rhombohedral CrInO2 in R-3m was studied in PBEsol, where its unit-cell volume (hexagonal axes) equals 151.3 Å³ and its number of formula units Z equals 3.
Within MACE-MPA-0 (machine-learned potential), trigonal SrGe2Si2 in P-3m1 is found to have a volume of the unit cell of 114.4 Å³, a number of formula units Z of 1 and a volume per atom of 22.89 Å³.
rhombohedral YHBrI in R3m was studied in HSE06+D3, where its volume of the unit cell (hexagonal axes) equals 298.4 Å³, its number of atoms in the cell equals 12 and its volume per atom equals 24.87 Å³.
Within r2SCAN, κ-AlCo3C in Pm-3m is found to have a unit cell volume (5 atoms) of 51.40 Å³.
monoclinic tungstic oxide in P2_1/c was studied in r2SCAN, where its conventional cell volume (16 atoms) equals 216.0 Å³ and its volume per atom equals 13.50 Å³.
cubic ZrLa in Pm-3m was studied in r2SCAN, where its cell volume equals 56.76 Å³, its number of formula units Z equals 1 and its volume per atom equals 28.38 Å³.
orthorhombic Cu3LiO2 in Ibam was studied in PBE, where its cell volume equals 273.4 Å³, its number of atoms in the cell equals 24 and its volume per atom equals 11.39 Å³.
tetragonal Ga2ZnSiAs4 in I-42m was studied in r2SCAN, where its unit cell volume (16 atoms) equals 353.6 Å³.